First-principles data

## Tl4As2O7 (P-3m1), (10-10) face
r2SCAN+rVV10 results
surface energy per unit area: 0.39 J/m²

## Fe3Si (P4/mmm), (110) surface
r2SCAN results
surface energy per unit area: 1.78 J/m²

## Ti2GeC MAX phase, (10-10) face, top layer Ge (out of Ti2Ge), then 2 Ti (out of Ti2Ge) and 2 C
r2SCAN results
surface energy per unit area: 1.83 J/m²

## gallium vanadate (P2/c), (11-1) face
r2SCAN results
surface energy per unit area: 0.71 J/m²

## SrIn2P2 (P6_3/mmc), (10-11) face
r2SCAN results
remark: may be polar
surface energy per unit area: 0.81 J/m²

## Ni2AuAgSn4 (C2/m), (010) face, 8.2 Å thick film
LDA results
remark: doubtful: it includes the strain energy of another functional's geometry
surface energy per unit area: 1.33 J/m²

## calcium metasilicate (Imma), (011) face
r2SCAN results
surface energy per unit area: 1.30 J/m²

## BaHfSi3O9 (P-6c2), (10-10) surface
r2SCAN results
remark: may be polar
surface energy per unit area: 1.69 J/m²

## Ca4ScAsS4 (I4/mmm), (112) face
r2SCAN results
surface energy per unit area: 0.67 J/m²

## CoPt2Ni (I4/mmm), (100) face, 7.5 Å thick film
HSE06 results
remark: doubtful: it includes the strain energy of another functional's geometry
surface energy per unit area: 1.98 J/m²

## TaNbCu2Al2 (Amm2), (110) face
r2SCAN results
surface energy per unit area: 2.28 J/m²

## CaYSbTe (P4/mmm), (001) surface
r2SCAN+rVV10 results
surface energy per unit area: 0.57 J/m²

## LiCuIn2Se4 (I-4), (101) face
r2SCAN results
surface energy per unit area: 0.43 J/m²

## La2Mo3S12 (P-42_1m), (112) face
r2SCAN results
remark: perhaps lowered by a distortion
surface energy per unit area: 0.25 J/m²

## Y2MnAsO8 (I-4m2), (100) face, 7.1 Å thick film
PET-OMat-S (machine-learned potential) results
surface energy per unit area: 0.47 J/m²

## Mg2TiIr3 (P-3m1), (11-22) face
r2SCAN results
surface energy per unit area: 2.38 J/m²

## FeCo2Ni2 (R-3m), (0001) face, 10.1 Å thick film
EAM (force field) results
surface energy per unit area: 1.95 J/m²

## ScMo2Co3Ge3 (Imm2), (010) face, ISPIN = 1
r2SCAN+rVV10 results
remark: may be polar
surface energy per unit area: 2.61 J/m²

## monoclinic sodium hexafluorovanadate(III), (001) face, top layer Na, then F
r2SCAN+U results
surface energy per unit area: 0.53 J/m²

## h-ditungsten trinitride, (0001) face
r2SCAN results
surface energy per unit area: 0.05 J/m²

## NiAuSn2 (Pmmn), (010) face, 9.0 Å thick film
PBEsol results
surface energy per unit area: 0.83 J/m²

## Ti5In2Sn (I4/mmm), (100) face, 8.3 Å thick film
PBEsol results
surface energy per unit area: 1.59 J/m²

## MnTa2Se4 (C2/m), (20-1) face, top layer Se, then Se and Ta
r2SCAN results
surface energy per unit area: 0.28 J/m²

## LuBi3O6 (P31c), (20-21) face
r2SCAN results
remark: perhaps lowered by a distortion
surface energy per unit area: 0.24 J/m²

## LiZr2N3 (Cmcm), (130) face
r2SCAN results
surface energy per unit area: 1.28 J/m²

## ordered Mg0.8Zn0.2Se (I-4), (112) face
r2SCAN+rVV10 results
surface energy per unit area: 0.80 J/m²

## RuCo2CuAl4 (I4/mmm), (100) face, 7.9 Å thick film
HSE06 results
remark: doubtful: it includes the strain energy of another functional's geometry
surface energy per unit area: 1.71 J/m²

## barium nickel fluoride (Cmc2_1), (010) face, top layer F, then F and Ba
r2SCAN+U results
surface energy per unit area: 0.36 J/m²

## calcium carbide-III, (10-1) face
r2SCAN+rVV10 results
surface energy per unit area: 0.66 J/m²

## MgPSe2S (C2/m), (001) face, top layer 2 Se, then S
r2SCAN+rVV10 results
surface energy per unit area: 0.13 J/m²

## Tb3CuSnS7 (P6_3), (10-11) face
r2SCAN results
remark: may be polar
surface energy per unit area: 0.68 J/m²

## ScAuGe (P63mc), (10-12) surface
r2SCAN results
surface energy per unit area: 1.26 J/m²